Simulation summary

r²SCAN run on monoclinic Al2Ge2O7 (C2/m) finished: Al-site bond length averaged over the 6 nearest neighbours = 1.959 Å